Calculated properties

compound, space group, theory, remark, result
Nb3Cr3N, Fd-3m, r²SCAN, -, conventional cell volume (112 atoms) 1505 Å³
D022 VAl₃, I4/mmm, "PET-OMATPES (a learned potential that was trained on r²SCAN), at its own relaxed structure and not DFT's", -, conventional cell volume 115.5 Å³; number of atoms in the cell 8
CoB, P63/mmc, MACE-MPA-0 (machine-learned potential), -, conventional cell volume 32.62 Å³; number of formula units Z 2
1T-SnSe2, P-3m1, r²SCAN+rVV10, -, conventional cell volume (3 atoms) 79.04 Å³
Nb₂GaC MAX phase, P6₃/mmc, GGA-PBEsol, -, conventional cell volume 114.1 Å³; number of atoms in the cell 8; volume per atom 14.26 Å³
Mg2Cd3S2Se3, R3m, r²SCAN, -, "conventional cell volume (hexagonal axes, 30 atoms) 791.0 Å³"
SnPb2CGe2, I-4m2, GGA-PBEsol, -, conventional cell volume (Z = 2) 311.7 Å³
Ta₅CrMn₆, Immm, r²SCAN, -, conventional cell volume 327.5 Å³; number of atoms in the cell 24; volume per atom 13.64 Å³
Y4PtCu3, Pmm2, MACE-MPA-0 (machine-learned potential), -, conventional cell volume (Z = 1) 177.2 Å³
corundum-type V2O3, R-3c, BEEF-vdW, -, "conventional cell volume (hexagonal axes, Z = 6) 303.3 Å³"
SnP, R3̄m, rev-vdW-DF2, -, conventional cell volume (hexagonal axes) 323.2 Å³; number of formula units Z 6; volume per atom 26.94 Å³
LaCo₂GeN, Cmcm, MACE-MPA-0 (machine-learned potential), -, conventional cell volume (20 atoms) 285.4 Å³
TiRuRhMg, F4̄3m, r²SCAN, -, conventional cell volume (Z = 4) 231.6 Å³; volume per atom 14.47 Å³
Hg₂SiGeSe₂, Pc, HSE03, doubtful: it relaxed to a cell whose proportions differ from the given one's by over 8%, conventional cell volume 330.5 Å³; number of formula units Z 2
WAlO4, C2/m, HSE, -, conventional cell volume (24 atoms) 236.1 Å³; volume per atom 9.839 Å³
NaNi₂TeO₆, C2, r²SCAN, -, conventional cell volume (Z = 2) 257.8 Å³